Compound & Space group & Method & Result \\
\hline
FeNi2Pt3 & #65 & r2SCAN & energy above hull 22 meV/atom; cohesive energy 5.39 eV/atom; states at Fermi level 0.74 per eV per atom; unenhanced Sommerfeld coefficient 10.44 mJ/(mol K²); density 15.67 g/cm³; formation energy with spin-orbit coupling -0.215 eV/atom \\
Ca2RhSb2 & #12 & r2SCAN+rVV10 & energy above hull 69 meV/atom; cohesive energy 4.12 eV/atom; states at Fermi level 0.44 per eV per atom; unenhanced Sommerfeld coefficient 5.25 mJ/(mol K²); density 5.74 g/cm³; formation energy with spin-orbit coupling -0.946 eV/atom \\
Pu3O5N & #15 & r2SCAN & energy above hull 56 meV/atom; cohesive energy 6.30 eV/atom; states at Fermi level 0.20 per eV per atom; unenhanced Sommerfeld coefficient 4.23 mJ/(mol K²); density 11.81 g/cm³; formation energy with spin-orbit coupling -3.165 eV/atom \\
Ca13In6F43 & #146 & r2SCAN & energy above hull 18 meV/atom; cohesive energy 4.96 eV/atom; states at Fermi level 0.11 per eV per atom; unenhanced Sommerfeld coefficient 15.5 mJ/(mol K²); density 4.41 g/cm³ \\
Ni12ZnIn3 & P4/mmm & r2SCAN & energy above hull 62 meV/atom; cohesive energy 4.08 eV/atom; states at Fermi level 0.63 per eV per atom; unenhanced Sommerfeld coefficient 23.8 mJ/(mol K²); density 9.44 g/cm³ \\
Ca2RhIr3Ge4 & #115 & r2SCAN & energy above hull 44 meV/atom; cohesive energy 5.38 eV/atom; states at Fermi level 0.41 per eV per atom; unenhanced Sommerfeld coefficient 9.8 mJ/(mol K²); density 9.72 g/cm³; formation energy with spin-orbit coupling -0.717 eV/atom \\
CaHf2Ir3 & #123 & r2SCAN & energy above hull 0.0 meV/atom; cohesive energy 6.90 eV/atom; states at Fermi level 0.42 per eV per atom; unenhanced Sommerfeld coefficient 6.00 mJ/(mol K²); density 14.64 g/cm³; formation energy with spin-orbit coupling -0.860 eV/atom \\
Ta6CrRh & I4/mmm & r2SCAN & energy above hull 59 meV/atom; cohesive energy 7.21 eV/atom; states at Fermi level 0.59 per eV per atom; unenhanced Sommerfeld coefficient 11.12 mJ/(mol K²); density 15.47 g/cm³; formation energy with spin-orbit coupling -0.135 eV/atom \\